DFT results

compound & symmetry & method & result \\
\hline
Ir3Si & Fm-3m & r²SCAN+rVV10 & cell volume (16 atoms) 225.9 Å³ \\
PdAu6Zn8 & R-3 & r2SCAN meta-GGA & cell volume (hexagonal axes) 779.8 Å³; number of formula units Z 3; volume per atom 17.33 Å³ \\
Ca$_{2}$SnSe$_{3}$ (calcium tin selenide) & #71 & DFT (PBEsol) & unit-cell volume (12 atoms) 311.0 Å³ \\
SrMgAlNbO$_{6}$ & #216 & HSE06 hybrid DFT & unit cell volume 449.5 Å³; number of formula units Z 4 \\
Cs2Ni3Se4 & Fmmm & DFT (PBE) & unit cell volume 1027 Å³; number of atoms in the cell 36 \\
Hg2SbF5 & P1 & r²SCAN+rVV10 & unit cell volume (8 atoms) 136.6 Å³ \\
MgCd3Hg2S6 & P3m1 & B3LYP & conventional cell volume (12 atoms) 316.1 Å³ \\
ordered Hf$_{0.5}$Ti$_{0.5}$O$_{2}$ & #8 & DFT (PBE) & cell volume V 328.1 Å³; number of atoms in the cell 24; volume per atom 13.67 Å³ \\